Calculated properties

- Ta2FeRh (P4/mmm): r2SCAN meta-GGA R at λ = 450 nm 53 %, R at λ = 550 nm 52 %, R at λ = 633 nm 54 %, R at λ = 650 nm 55 %
- RhTe (P6_3/mmc): r2SCAN meta-GGA (remark: without LO-TO splitting) highest Γ-point phonon frequency 193 cm⁻¹
- CoMn2Ti2S8 (C2/m), temperature: 600 K: r2SCAN meta-GGA phonon frequency at 50% of cumulative κ_lat (grain size 100 nm) 67 cm⁻¹, phonon frequency at 90% of cumulative κ_lat (grain size 100 nm) 165 cm⁻¹
- Sr2PuCl8 (C2/m): r²SCAN+rVV10 energy above the hull (EAH) 51 meV atom⁻¹, cohesive energy 4.17 eV/atom, ρ_calc 3.67 g/cc, formation energy per atom including spin-orbit coupling -2.535 eV/atom
- UCo5 (R-3m): r2SCAN meta-GGA Drude plasma energy ħΩ_p 2.42 eV, vF,rms 1.90 ×10⁵ m/s, product of electrical resistivity ρ and carrier mean free path λ 21.2 ×10⁻¹⁶ Ω m², lowest plasma frequency ωp 1.88 eV, highest plasma frequency ωp in any direction 2.66 eV, ρ0λ along the best axis 17.8 ×10⁻¹⁶ Ω m²
- cubic InP(111)A with a trigonal MgO2H2(0001) overlayer, fit 2: r²SCAN+rVV10 with HSE06 band edges VBO (MgO2H2 relative to InP) -2.86 eV, CBO (MgO2H2 relative to InP) 2.30 eV
- amorphous Zr58Mo34Ni8: r2SCAN meta-GGA (remark: a learned potential made the glass) volumetric mass density 7.647 g/cc, average coordination number Z 12.637, average bond length 3.057 Å, formation energy per atom (E_form) 0.081 eV/atom
- AlCdPt2In2 (P-4m2): DFT (PBEsol) C33 140.3 GPa, C44 26.78 GPa, νH 0.393, longitudinal wave speed cL in a polycrystal 3.773 km/s, isotropic aggregate VS 1.585 km/s, Debye characteristic temperature from elastic data 195.4 K
- Ni8Ga (I4/mmm): r2SCAN meta-GGA Vzz(Ga) 0.13 ×10²¹ V/m², asymmetry parameter of the electric field gradient at Ga 0.00, magnitude of the Ga quadrupole coupling constant 0.558 MHz, highest-frequency Ga NQR line 0.279 MHz
- Tl2SeO4 (P212121): r2SCAN meta-GGA average Bader volume of Tl 29.5 Å³, average Bader volume of Se 8.3 Å³, average Bader volume of O 16.4 Å³
- Ag2BiSbSe4 (Imma), Te substitutional on Sb, in the growth environment that most promotes this defect: r²SCAN with HSE06 band edges (remark: further charges may be stable) ΔHf (EF = E_VBM + Eg/2) 0.38 eV
- cubic HfRu(100)/orthorhombic Cu2CdSiSe4(010): r²SCAN+rVV10 (remark: this method failed a lab check: work of separation) separation work 2.36 J/m2
- ScCd3InO6 (R3m), Au substitutional on Cd (site 2 of 3), 1-in-12 replacement: DD-RSH-CAM (remark: doubtful) calculated largest spacing between adjacent energy levels near the Fermi level 1.466 eV
- HfZrGe2O8 (I-4m2), at 600 K: r2SCAN meta-GGA frequency at which the normalised accumulated lattice thermal conductivity reaches 50% 81 cm⁻¹, frequency at which the normalised accumulated lattice thermal conductivity reaches 90% 276 cm⁻¹
- In4N2PAs (I-4), +3% biaxial strain in the (001) plane: optB88-vdW volume per atom 22 A^3/atom
- Co2PbGe2 (P-3m1): DFT (PBEsol) bulk elastic modulus 123 GPa
- monoclinic ZrO2 (P21/c), Ca on Zr's site next to Ta on Zr's site: HSE06 hybrid DFT total magnetic moment in charge state -1 0 μ_B, total magnetic moment in charge state -2 1 μ_B
- Rb2Li2GeO4 (P-1), (010)-oriented surface, outermost layer Li, subsurface Rb, O and O, from the bulk band edges: HSE06 hybrid DFT surface electron affinity -1.5 eV
- Au5Ge2Bi2 (C2/m): r2SCAN meta-GGA R at λ = 450 nm 63 %, R at λ = 550 nm 64 %, R at λ = 633 nm 65 %, R at λ = 650 nm 65 %
- Ba2Ag2SeSF2 (P4mm): r2SCAN meta-GGA band-gap shift per unit pressure 49.6 meV/GPa, calculated bandgap volume deformation potential αV -2.72 eV, calculated slope of the minimum direct gap vs. ln(V/V0) -2.72 eV, bulk modulus B 54.9 GPa
- MgNi3Ga2 (P6/mmm): r2SCAN meta-GGA Drude plasma energy ħΩ_p 5.26 eV, vF,rms 7.03 ×10⁵ m/s, product of electrical resistivity ρ and carrier mean free path λ 13.6 ×10⁻¹⁶ Ω m², lowest plasma frequency ωp 3.17 eV, highest plasma frequency ωp in any direction 7.94 eV, ρ0λ along the best axis 6.46 ×10⁻¹⁶ Ω m²
- Mn3Ga (I4/mmm): r2SCAN meta-GGA ρ_calc 6.76 g/cc, signed distance to the hull of all other phases (positive above) 9 meV atom⁻¹, cohesive energy 3.29 eV/atom [measured: density 7184 kg/m³ (tetragonal, 300 K, from X-ray cell)]
- Sc2AgIn (P4/mmm), pressurized to 1 GPa: HSE06 hybrid DFT minimum optical phonon frequency ω_min at the Γ point (imaginary modes negative) 94.60 cm⁻¹
- Ag2SbAsS4 (Imma): r2SCAN meta-GGA average Bader volume of Ag 18.4 Å³, average Bader volume of Sb 19.4 Å³, average Bader volume of As 16.4 Å³, average Bader volume of S 22.1 Å³
- Y2ZrAs3 (I4/mmm): HSE06 hybrid DFT minimum optical phonon frequency ω_min at the Γ point (imaginary modes negative) 84.25 cm⁻¹
- AgHg2TlS4 (I-42m), Sb substitutional on Hg, 1-in-8 replacement: HSE06 hybrid DFT (remark: doubtful: it includes the strain energy of another functional's geometry) substitution energy E_sub 1.6 eV
- MgSiAs1.5P0.5 (I-42d), random solid solution: r2SCAN meta-GGA volume per atom 23 A^3/atom
- beta-Mg2SiO4, P substitutional on Si: DD-RSH-CAM transition level (-/+) above Ev 6.55 eV, transition level (-/+) below Ec 2.30 eV
- Y2(CN2)3 (R-3c), Mg on Y's site: HSE06 hybrid DFT (remark: further charges may be stable) acceptor level (-/0) above Ev 0.64 eV, acceptor level (-/0) below Ec 4.58 eV
- Zr8Fe2Zn (C2/m): r2SCAN meta-GGA Zr 4d projected DOS at the Fermi level (states/eV per Zr atom) 0.80, Fe 3d projected DOS at the Fermi level (states/eV per Fe atom) 0.61, Zn 3d projected DOS at the Fermi level (states/eV per Zn atom) 0.016
- V8W (I4/mmm), (101)-oriented surface, d_slab = 11.3 Å: r2SCAN meta-GGA calculated band gap 0.0 eV
- Sc2InGaN4 (Cmmm), ε_biax = +3.6% in the (100) plane, all other strains zero: r2SCAN meta-GGA ⟨dNN⟩ 2.242 Å, shortest Sc–neighbor distance in the first coordination shell 2.274 Å, distance from Sc to its farthest first-shell neighbor 2.358 Å